DFT results

Compound  Symmetry  Theory  Interband contribution to ε_2 at 3 eV  Interband contribution to ε_2 at 5 eV
tetragonal Nb2NiZn  #123  DFT (r2SCAN)  20  9.6
tetragonal CaHfIr2  #123  DFT (r2SCAN)  7.8  12